Computed values

Crystal & Space group & Functional & Log moment slope with log volume & Hydrostatic bulk modulus [GPa] \\
\hline
Ir4 La8 Rh1 & R3̄m, rhombohedral & r²SCAN & -3.66 & 40.1 \\
Ca6 Rh1 Sb2 & P6̄2m, hexagonal & r²SCAN+rVV10 & 0.43 & 41.9 \\
Ti4Pt5Zn & P4/mmm & r²SCAN & 0.59 & 206 \\
Fe2 Ge2 Ni1 & Pmma, orthorhombic & r²SCAN & 1.12 & 139 \\
B3 Eu4 Li1 N6 & Im3̄m, cubic & r²SCAN & 0.01 & 82.1 \\
Ca1 O6 Ru1 Ti1 & P3̄, trigonal & r²SCAN & 0.06 & 97.9 \\
Mn1 Nb1 Si1 & Pnma, orthorhombic & r²SCAN & 1.93 & 184 \\
Ga3 Ti5 & I4/mcm, tetragonal & r²SCAN & 0.98 & 123 \\
Mn2Co4GaAl & P4/mmm & r²SCAN & 0.89 & 191 \\
Sc3CrMn8 & P1 & r²SCAN & 0.85 & 62.0 \\
cubic Laves phase ScCo₂ & - & r²SCAN & 1.33 & 140 \\
Ta2 Ti1 W1 & P4/mmm, tetragonal & r²SCAN & 4.80 & 195 \\